Task: estimate the r2SCAN+rVV10 result for monoclinic KTa3Te3 (P21/m).
Answer: volume of the conventional unit cell (Z = 2) 388.6 Å³

Task: estimate the r2SCAN result for orthorhombic CoPdS2 (Pmmm).
Answer: volume of the conventional unit cell (Z = 1) 70.60 Å³ and volume per atom 17.65 Å³

Task: estimate the r2SCAN result for trigonal KLiRuF6 (P312).
Answer: volume of the conventional unit cell (9 atoms) 136.8 Å³ and volume per atom 15.20 Å³

Task: estimate the PBEsol result for monoclinic Mg2ZnSn2 (P2/c).
Answer: volume of the conventional unit cell 233.4 Å³, number of atoms in the cell 10 and volume per atom 23.34 Å³

Q: What does r2SCAN give for YAu3Zn2 (P63/mmc)?
A: The volume of the conventional unit cell (Z = 2) is 222.2 Å³.

Task: estimate the HISS result for V7Pd9 (I4/mmm).
Answer: volume of the conventional unit cell 447.2 Å³ and number of formula units Z 2

Q: What does PET-OMAD-S (machine-learned potential) give for tetragonal CaAgAs (I4/mmm)?
A: The volume of the conventional unit cell is 255.7 Å³ and the number of atoms in the cell is 12.

Task: estimate the r2SCAN result for monoclinic GaB3P4 (Cm).
Answer: volume of the conventional unit cell (16 atoms) 218.4 Å³

Q: What does r2SCAN give for Sc5Zr (Cm)?
A: The volume of the conventional unit cell (12 atoms) is 295.1 Å³.

Q: What does r2SCAN give for monoclinic RhPd2Pt2 (C2/m)?
A: The volume of the conventional unit cell (10 atoms) is 149.0 Å³.

Q: What does PET-OMAD-S (machine-learned potential) give for hexagonal TiZnCu (P6/mmm)?
A: The volume of the conventional unit cell (12 atoms) is 162.4 Å³.

Task: estimate the PBE+U result for orthorhombic CaPb2V2O7 (Cmc21).
Answer: volume of the conventional unit cell 663.4 Å³ and number of atoms in the cell 48

Q: What does r2SCAN give for tetragonal BaPtCdGa2 (I-4m2)?
A: The volume of the conventional unit cell is 230.8 Å³, the number of atoms in the cell is 10 and the volume per atom is 23.08 Å³.

Task: estimate the r2SCAN+rVV10 result for monoclinic HgAuAsS3 (Cc).
Answer: volume of the conventional unit cell (24 atoms) 549.6 Å³

Task: estimate the r2SCAN result for Hf3N4 (Pbam).
Answer: volume of the conventional unit cell 166.3 Å³ and number of atoms in the cell 14

Task: estimate the MACE-MPA-0 (machine-learned potential) result for hexagonal Ni6BAs2 (P-62m).
Answer: volume of the conventional unit cell 99.97 Å³ and number of atoms in the cell 9